Simulation summary

## Te2 Y1 Zn1 in Amm2
r2SCAN+rVV10 results
DOS-weighted average of E − EF over occupied Te 5p states: -3.25 eV

## tetragonal MgGeAs2(110) on top of cubic GaAs(110)
r2SCAN+rVV10 with dielectric-dependent hybrid r2SCAN band edges results
remark: not checked against measurements
valence band step from GaAs to MgGeAs2: -0.34 eV
conduction band step from GaAs to MgGeAs2: -0.01 eV

## F6 Na5 Tl1 in C2/m
r2SCAN meta-GGA results
electron effective mass at 13° from the c axis: 0.69 m₀
effective electron mass in the b direction: 0.84 m₀
me* at 13° from the (100) plane normal: 0.93 m₀

## Al1 In1 Se2 (100) surface in P-1, 9.9-Å-thick slab
WC results
remark: doubtful: it includes the strain energy of another functional's geometry
surface formation energy: 0.6 J/m²

## Al3 Ge2 Mg3 Rh1 in P-62m
r2SCAN meta-GGA results
R(450 nm): 50 %
R(550 nm): 55 %
R(633 nm): 54 %
R(650 nm): 53 %

## C14H18N12O8Zn in P-1
r2SCAN+rVV10 results
electron effective mass along a direction 2° from [100]: 5.8 m₀
effective electron mass in the b direction: 12 m₀
conduction-band effective mass normal to the (001) plane: 49 m₀

## Bi1 Cs2 Mg2 Sb1 in P4mm
HSE06 hybrid DFT results
computed bandgap: 1.2 eV

## Ba2 Bi1 Fe1 O6 in Fm-3m
r2SCAN with spin–orbit coupling results
orbital contribution to the Fe magnetic moment with spins oriented along the a axis: 0.015 Bohr magnetons

## BaPt4Sn2 in I4/mcm
r2SCAN meta-GGA results
Ba-site Vzz: 23.9 ×10²¹ V/m²
η of the EFG at Ba: 0.00
absolute value of the nuclear quadrupole coupling constant of barium: 136 MHz
highest NQR transition frequency for Ba: 68.1 MHz
Sn-site Vzz: 10.4 ×10²¹ V/m²
η of the EFG at Sn: 0.89

## As1 Br5 Cs2 in I4mm
r2SCAN+rVV10 results
formation enthalpy: -1.3 eV per atom

## Gd2Hf2O7 in Fd-3m
r2SCAN meta-GGA results
shear modulus of elasticity: 101 GPa
tensile modulus: 257 GPa

## Cd1 Mg1 O7 Zn5 in Cm
MACE-MPA-0 (machine-learned potential) results
mean atomic volume: 13 Å3/atom

## Ba4Pt in Pm-3m
r2SCAN meta-GGA results
N(EF): 0.85 per eV per atom

## Fe1 Na3 S3 in P21/c
r2SCAN meta-GGA results
phonon cutoff frequency: 396 cm-1
ωLO,max at Γ: 395 cm-1
average phonon wavenumber: 182 cm-1
ΘD from the first moment of the phonon DOS: 350 K
largest phonon DOS gap: 44 cm-1
zero-point energy correction: 33.9 meV per atom

## MoRh4Pt4 in I4/mmm
r2SCAN meta-GGA results
shortest Pt–Pt bond length: 2.69 Å
distance between the nearest molybdenum and rhodium atoms: 2.72 Å

## B1 Mg2 Pt2 Rh4 in I4/mmm
r2SCAN meta-GGA results
R(450 nm): 59 %
R(550 nm): 59 %
R(633 nm): 64 %
R(650 nm): 65 %